Calculated properties

r²SCAN gives In₃Se₂S₂ (space group C2/m) a superconducting gap variation across the Fermi surface (r2SCAN, SOC-corrected where applicable) of 52 %, a London magnetic penetration depth of the defect-free crystal (r2SCAN plus any SOC correction) of 75 nm, an intrinsic coherence length ξ0 (r²SCAN, SOC-corrected where applicable) of 221 nm, a λep⟨(ħω)²⟩ of 149.5 meV² and an α²F-weighted log-average phonon energy from r2SCAN, including any correction for SOC of 11.9 meV.